Simulation summary

## CaFe2Si2 [I4/mmm, #139], -2% [100] uniaxial strain
PET-OMat-S (machine-learned potential) results
lowest q = 0 optical phonon frequency ν_opt (minus sign if imaginary): 186.6 cm⁻¹

## Cs3Rb2CuSb2 [R-3m, #166]
r²SCAN results
lowest q = 0 optical phonon frequency ν_opt (minus sign if imaginary): 32.42 cm⁻¹
average high-frequency dielectric constant: 6.066
static refractive index n(0) averaged over directions: 2.463

## K2BeGeCl6 [R3, #146]
HSE results
lowest q = 0 optical phonon frequency ν_opt (minus sign if imaginary): 32.57 cm⁻¹

## Sr2InO3F [P4/nmm, #129]
HISS results
lowest q = 0 optical phonon frequency ν_opt (minus sign if imaginary): -44.28 cm⁻¹

## MoCrN [P4/nmm, #129]
HSE12s results
lowest q = 0 optical phonon frequency ν_opt (minus sign if imaginary): 132.9 cm⁻¹

## ordered Al1.75In0.25O3 [Pm, #6]
GGA-PBEsol results
lowest q = 0 optical phonon frequency ν_opt (minus sign if imaginary): -38.78 cm⁻¹
average high-frequency dielectric constant: 3.110
static refractive index n(0) averaged over directions: 1.764

## Mg3GeO [Pm-3m, #221]
GGA-PBEsol results
lowest q = 0 optical phonon frequency ν_opt (minus sign if imaginary): 155.6 cm⁻¹

## MoAlSi [Fdd2, #43]
GGA-PBEsol results
lowest q = 0 optical phonon frequency ν_opt (minus sign if imaginary): 150.2 cm⁻¹
λ_ep: 0.325
mean free path of electrons at 300 K: 5.198 nm

## MgZn4S4Se [Imm2]
GGA-PBEsol results
lowest q = 0 optical phonon frequency ν_opt (minus sign if imaginary): 54.88 cm⁻¹

## Sc2NbVO7 [Cm, #8]
PET-OMat-S (machine-learned potential) results
lowest q = 0 optical phonon frequency ν_opt (minus sign if imaginary): 85.46 cm⁻¹

## yttrium oxytelluride (Y2O2Te) [I4/mmm, #139], (110) biaxial strain, ε = +1%
r²SCAN results
lowest q = 0 optical phonon frequency ν_opt (minus sign if imaginary): 56.31 cm⁻¹
average high-frequency dielectric constant: 6.278
static refractive index n(0) averaged over directions: 2.506

## hcp Fe [P63/mmc], +2.25% shear strain between [0001] and [1-100]
r²SCAN results
lowest q = 0 optical phonon frequency ν_opt (minus sign if imaginary): 243.0 cm⁻¹